Crystal & Space group & Case & Theory & Absorption coefficient at 589 nm [per μm] & Limiting solar efficiency of a film 200 nm thick [%] & Electronic permittivity by independent particles & Abbe number \\
\hline
hexagonal FeInO3 & P63/mmc & gap: HSE06, wavelength: 589, thickness: 200 & r2SCAN+U with independent particles and HSE06's gap & 0.00 & 2.4 & 4.47 & 15.8 \\